First-principles data

AlBeCuHgTe4 (P222_1, no. 17) by r2SCAN+rVV10 -> unit cell volume (Z = 2) 439.2 Å³